{"compound": "Ag2GeMoN4", "space_group": "I-4", "system": "on the lattice of Na2GeMoN4", "method": "DFT (r2SCAN)", "lowest optical phonon at the zone centre (negative if imaginary) [cm⁻¹]": 51.52}
{"compound": "hcp metallic silver", "space_group": "P6_3/mmc", "system": "+4.5% shear deformation between [0001] and [11-20]", "method": "SCC-DFTB (tight binding)", "remark": "without LO-TO splitting", "top optical phonon [cm-1]": 107}
{"compound": "orthorhombic anhydrous cadmium sulfate", "space_group": "Cmcm", "method": "DFT (r2SCAN)", "electrons per atom (filled shells, Cd 4d)": 10, "band centre from the valence band top (filled shells, Cd 4d) [eV]": -6.18, "electrons per atom (filled shells, S 3p)": 1.2, "band centre from the valence band top (filled shells, S 3p) [eV]": -6.27, "electrons per atom (filled shells, O 2p)": 5.0, "band centre from the valence band top (filled shells, O 2p) [eV]": -3.13}
{"compound": "tetragonal GaRu3Hf2", "space_group": "P4/mmm", "system": "Ru-99 Mossbauer data", "method": "DFT (r2SCAN)", "mean isomer shift against Ru metal [mm/s]": -0.28}
{"compound": "CsTl2NbS4", "space_group": "I-42m", "method": "r2SCAN+rVV10", "density [g/cm³]": 5.19, "energy above competing phases [meV/atom]": 19, "cohesive energy [eV/atom]": 4.07}
{"compound": "SrCuP", "space_group": "P63/mmc", "system": "electrons", "method": "HSE06+SOC", "Seebeck coefficient at 600 K (doping 1e+18 per cm³) [μV/K]": 34, "Seebeck coefficient at 600 K (doping 1e+19 per cm³) [μV/K]": -362, "Seebeck coefficient at 600 K (doping 1e+20 per cm³) [μV/K]": -245, "Seebeck coefficient at 600 K (doping 1e+21 per cm³) [μV/K]": -90}
{"compound": "monoclinic Hf2Na5F13", "space_group": "C2/m", "system": "antisite sodium on the hafnium sublattice", "method": "r2SCAN with HSE06 band edges", "transition level above valence band (0/-1) [eV]": 2.71, "transition level below conduction band (0/-1) [eV]": 6.31, "transition level above valence band (-1/-2) [eV]": 3.24, "transition level below conduction band (-1/-2) [eV]": 5.78, "transition level above valence band (-2/-3) [eV]": 4.21, "transition level below conduction band (-2/-3) [eV]": 4.82}
{"compound": "FrGdTe4", "space_group": "P4/nbm", "method": "r2SCAN+rVV10", "electron mass (in the ab plane) [m_e]": 0.53, "electron mass (along c) [m_e]": 4.0}
{"compound": "rhombohedral CaCrTiP3O12", "space_group": "R3c", "method": "r2SCAN+U", "vibrational free energy (50 K) [meV/atom]": 92, "vibrational free energy (100 K) [meV/atom]": 91, "vibrational free energy (200 K) [meV/atom]": 84, "vibrational free energy (298 K) [meV/atom]": 70, "vibrational free energy (600 K) [meV/atom]": -2, "vibrational free energy (1000 K) [meV/atom]": -149}
{"compound": "orthorhombic AlZn3Hf2", "space_group": "Fmmm", "method": "DFT (r2SCAN)", "mean interband ε2 from 800 to 2500 nm": 24}
{"compound": "monoclinic SnZnSbP", "space_group": "Cc", "method": "DFT (r2SCAN)", "density [g/cm³]": 5.24, "energy above competing phases [meV/atom]": 27, "cohesive energy [eV/atom]": 2.82}
{"compound": "hexagonal SnGa2Au2", "space_group": "P6_3/mmc", "method": "DFT (PBEsol)", "volume [Å³/atom]": 20}
{"compound": "tetragonal TiAg4Se4", "space_group": "I-42m", "method": "r2SCAN+SOC", "remark": "The undoped crystal's own electrons and holes change the coefficient by 10 μV/K or more up to 10¹⁸ per cm³ at 900 K, and the second set's often at heavier doping and lower temperature too. Those values hang on the gap, and on giving electrons and holes the same relaxation time. r2SCAN usually makes a gap too narrow", "undoped Seebeck coefficient (a, 600 K) [μV/K]": 356, "undoped Seebeck coefficient (a, 900 K) [μV/K]": 379, "undoped Seebeck coefficient (c, 900 K) [μV/K]": -52}
{"compound": "orthorhombic ordered CdTe0.75S0.25", "space_group": "Pmm2", "method": "r2SCAN+rVV10", "net moment [μB/atom]": 0.0}
{"compound": "V4W3Al", "space_group": "Pmmm", "method": "DFT (r2SCAN)", "net moment [μB/atom]": 0.0}
{"compound": "monoclinic CoZnSr3O6", "space_group": "C2/c", "system": "temperature: 600 K", "method": "r2SCAN+U", "median free path (heat carriers) [nm]": 8.8, "median speed (heat carriers) [km/s]": 3.3, "median lifetime (heat carriers) [ps]": 2.5}